Q: What does DFT-r2SCAN give for Ti₂WRh₉ [R3m]?
A: The unit cell volume (hexagonal axes, 36 atoms) is 503.3 Å³.

Q: What does PET-OMAD-S+D3(BJ) (machine-learned potential) give for Cd₃SeTe₂ [P3m1]?
A: The unit cell volume (12 atoms) is 372.0 Å³.

Task: estimate the DFT-r2SCAN result for YAl₃C₃ [R3m].
Answer: unit cell volume (hexagonal axes, 21 atoms) 264.2 Å³

Task: estimate the DFT-PBEsol result for ScVIr₆ [P4/mmm].
Answer: unit cell volume 113.7 Å³, number of atoms in the cell 8 and volume per atom 14.21 Å³

Task: estimate the DFT-r2SCAN result for Cu2ZnSnSe4 [Pmm2].
Answer: unit cell volume 185.6 Å³ and number of formula units Z 1

Q: What does DFT (LDA) give for RbCl₃ [R3̄m]?
A: The unit cell volume (hexagonal axes, Z = 3) is 470.4 Å³ and the volume per atom is 39.20 Å³.

Q: What does DFT-r2SCAN give for Dy2Fe12Al5 [R3m]?
A: The unit cell volume (hexagonal axes, 57 atoms) is 821.4 Å³ and the volume per atom is 14.41 Å³.

Task: estimate the DFT (LDA) result for ScMnGe [P4/nmm].
Answer: unit cell volume 92.83 Å³ and number of formula units Z 2